Calculated properties

crystal & space group & functional & cell volume V (Z = 1) [Å³] \\
\hline
Nb$_3$PtS$_8$ & P$\bar{3}$m1 & rev-vdW-DF2 & 229.7 \\